Task: estimate the r2SCAN result for GaInBa₂ (P4/mmm, #123).
Answer: magnetic moment per formula unit 0.00 μB